DFT results

Hf3Ge2P (Immm) / DFT (r2SCAN) / resistivity times mean free path along worst axis: 20.9 ×10⁻¹⁶ Ω m²
Y$_3$Co$_4$B$_4$N$_3$ (#139) / DFT (r2SCAN) / resistivity times mean free path along worst axis: 83.7 ×10⁻¹⁶ Ω m²
Y5Ga3 (P63/mcm) / DFT (r2SCAN) / resistivity times mean free path along worst axis: 47.3 ×10⁻¹⁶ Ω m² / spin polarisation of current: -4 %
La$_4$Al$_3$Si (#25) / DFT (r2SCAN) / resistivity times mean free path along worst axis: 204 ×10⁻¹⁶ Ω m²